According to r2SCAN, Li3Y3VS8 in R-3m has an electron effective mass of 11.00 m_e.

According to r2SCAN+rVV10, tetragonal CsK₂OI in P4/mmm, no. 123 has an electron effective mass of 0.38 m_e.

According to MS1, trigonal Ca₂GeS₃ in P3̄m1, no. 164 has an electron effective mass of 0.38 m_e.